Simulation summary

orthorhombic AlDyO₃, Hf substitutional on Al | the study of a defect in HSE06 (with r2SCAN's lattice and size correction) (remark: 4f levels left out) | HSE06 donor charge transition level below the conduction band minimum: 1.35 eV | HSE06 acceptor ionisation energy of the defect, measured from the top of the valence band: 6.33 eV | HSE06 energy separation between the deepest defect level and the nearest band edge: 1.35 eV
Mg₃Te₂I₂ (P3̄m1, No. 164), H interstitial defect | the study of a defect in HSE06 (with r2SCAN+rVV10's lattice and size correction) | HSE06 donor charge transition level below the conduction band minimum: 1.02 eV | HSE06 acceptor ionisation energy of the defect, measured from the top of the valence band: 1.49 eV | HSE06 energy separation between the deepest defect level and the nearest band edge: 1.02 eV | HSE06 formation energy of H_i⁺ at the VBM (H₂ gas reference): 1.03 eV
SbAsSeS₂ (P2₁/c, No. 14), S monovacancy | the study of a defect in HSE06 (with r2SCAN+rVV10's lattice and size correction) | HSE06 donor charge transition level below the conduction band minimum: 1.85 eV | energy distance from the anion vacancy's deepest charge transition level to the closer band edge with the HSE06 hybrid functional: 0.46 eV
ScGaS3 (Pnma), Sn on Ga's site | the study of a defect in HSE06 (with r2SCAN's lattice and size correction) | HSE06 donor charge transition level below the conduction band minimum: 0.97 eV | HSE06 acceptor ionisation energy of the defect, measured from the top of the valence band: 2.07 eV | HSE06 energy separation between the deepest defect level and the nearest band edge: 0.97 eV
HgCdTeSe (R3m), interstitial Zn | a hydrogen-like model (on r2SCAN+rVV10's band mass) (remark: a hydrogen-like estimate) | HSE06 donor charge transition level below the conduction band minimum: 0.00 eV | HSE06 energy separation between the deepest defect level and the nearest band edge: 0.02 eV